Computed values

[r2SCAN meta-GGA] LiAgRhF6 [P-31c]: E above hull = 0.0 meV/atom, energy of cohesion = 3.68 eV/atom, total DOS at the Fermi energy = 0.38 per eV per atom, bare linear specific-heat coefficient γb = 8.01 mJ/(mol K²), ρ_calc = 4.85 g/cm3
[r2SCAN meta-GGA] MgHfPt6 [P4/mmm]: E above hull = 0.0 meV/atom, energy of cohesion = 6.19 eV/atom, total DOS at the Fermi energy = 0.67 per eV per atom, bare linear specific-heat coefficient γb = 12.64 mJ/(mol K²), ρ_calc = 18.28 g/cm3, SOC-corrected formation energy = -0.894 eV/atom
[r2SCAN meta-GGA] CaNi5Si2 [Immm]: E above hull = 34 meV/atom, energy of cohesion = 4.80 eV/atom, total DOS at the Fermi energy = 0.51 per eV per atom, bare linear specific-heat coefficient γb = 9.60 mJ/(mol K²), ρ_calc = 6.11 g/cm3
[r2SCAN meta-GGA] Ba2Au6ZnBi [C2/m]: E above hull = 121 meV/atom, energy of cohesion = 3.34 eV/atom, total DOS at the Fermi energy = 0.32 per eV per atom, bare linear specific-heat coefficient γb = 7.6 mJ/(mol K²), ρ_calc = 10.95 g/cm3, SOC-corrected formation energy = -0.485 eV/atom
[r2SCAN meta-GGA] Ca5Ir [Pnma]: E above hull = 0.0 meV/atom, energy of cohesion = 3.16 eV/atom, total DOS at the Fermi energy = 0.62 per eV per atom, bare linear specific-heat coefficient γb = 8.82 mJ/(mol K²), ρ_calc = 3.19 g/cm3, SOC-corrected formation energy = -0.220 eV/atom
[r2SCAN meta-GGA] Zr6NiZn5 [Immm]: E above hull = 45 meV/atom, energy of cohesion = 4.15 eV/atom, total DOS at the Fermi energy = 0.30 per eV per atom, bare linear specific-heat coefficient γb = 8.5 mJ/(mol K²), ρ_calc = 7.14 g/cm3
[r2SCAN meta-GGA] CoPd12Au3 [P4/mmm]: E above hull = 9 meV/atom, energy of cohesion = 4.06 eV/atom, total DOS at the Fermi energy = 0.96 per eV per atom, bare linear specific-heat coefficient γb = 36.2 mJ/(mol K²), ρ_calc = 13.12 g/cm3, SOC-corrected formation energy = -0.049 eV/atom
[r2SCAN meta-GGA] SrMg2In9 [P4/mmm]: E above hull = 53 meV/atom, energy of cohesion = 2.41 eV/atom, total DOS at the Fermi energy = 0.44 per eV per atom, bare linear specific-heat coefficient γb = 12.5 mJ/(mol K²), ρ_calc = 6.33 g/cm3
[r2SCAN meta-GGA] Zr6RuZn5 [Cmmm]: E above hull = 22 meV/atom, energy of cohesion = 4.35 eV/atom, total DOS at the Fermi energy = 0.22 per eV per atom, bare linear specific-heat coefficient γb = 6.1 mJ/(mol K²), ρ_calc = 7.42 g/cm3
[r2SCAN meta-GGA] CaYNi2As2 [P-3m1]: E above hull = 5 meV/atom, energy of cohesion = 4.60 eV/atom, total DOS at the Fermi energy = 0.28 per eV per atom, bare linear specific-heat coefficient γb = 3.90 mJ/(mol K²), ρ_calc = 5.87 g/cm3
[r2SCAN meta-GGA] TiMnCo2Rh2Al2 [P-4m2]: E above hull = 33 meV/atom, energy of cohesion = 5.17 eV/atom, total DOS at the Fermi energy = 0.18 per eV per atom, bare linear specific-heat coefficient γb = 3.36 mJ/(mol K²), ρ_calc = 7.70 g/cm3
[r2SCAN meta-GGA] IrPt2Zn3 [Cmmm]: E above hull = 13 meV/atom, energy of cohesion = 4.31 eV/atom, total DOS at the Fermi energy = 0.16 per eV per atom, bare linear specific-heat coefficient γb = 2.28 mJ/(mol K²), ρ_calc = 15.54 g/cm3, SOC-corrected formation energy = -0.460 eV/atom
[r2SCAN meta-GGA] Nb4Al [Fmmm]: E above hull = 84 meV/atom, energy of cohesion = 5.99 eV/atom, total DOS at the Fermi energy = 0.84 per eV per atom, bare linear specific-heat coefficient γb = 9.90 mJ/(mol K²), ρ_calc = 7.54 g/cm3
[r2SCAN meta-GGA] Zr2Rh5As [Pbam]: E above hull = 0.0 meV/atom, energy of cohesion = 6.06 eV/atom, total DOS at the Fermi energy = 0.05 per eV per atom, bare linear specific-heat coefficient γb = 0.88 mJ/(mol K²), ρ_calc = 10.46 g/cm3
[r2SCAN meta-GGA] Sc4AlSnN2 [P-6m2]: E above hull = 103 meV/atom, energy of cohesion = 5.39 eV/atom, total DOS at the Fermi energy = 0.43 per eV per atom, bare linear specific-heat coefficient γb = 8.08 mJ/(mol K²), ρ_calc = 4.44 g/cm3, SOC-corrected formation energy = -1.320 eV/atom
[r2SCAN meta-GGA] V2W3Mo2 [C2/m]: E above hull = 15 meV/atom, energy of cohesion = 6.45 eV/atom, total DOS at the Fermi energy = 0.46 per eV per atom, bare linear specific-heat coefficient γb = 7.63 mJ/(mol K²), ρ_calc = 13.33 g/cm3, SOC-corrected formation energy = -0.083 eV/atom